Calculated properties

When a TiN (001) coating on Ti-terminated PbTiO$_{3}$ (100) (tetragonal perovskite structure) is calculated with r²SCAN+rVV10 (remark: this method failed its lab check), the work of separation is 1.91 J/m², the work of adhesion (at most twice the metal's surface energy) is 1.91 J/m² and the contact angle is 86 degrees.